Calculated properties

BaAcN4 (C2/m, no. 12) by r²SCAN → root-mean-square Fermi speed ⟨v_F²⟩^(1/2) 3.92 10⁵ m/s, plasma frequency for light polarized along a 3.17 eV, plasma frequency along the b axis 2.03 eV, Drude plasma frequency for E ∥ c 2.30 eV
ScRh2Sn2 (P4/nmm, no. 129) by r²SCAN → root-mean-square Fermi speed ⟨v_F²⟩^(1/2) 4.31 10⁵ m/s, plasma frequency for light polarized along a 4.08 eV, plasma frequency along the b axis 4.08 eV, Drude plasma frequency for E ∥ c 3.44 eV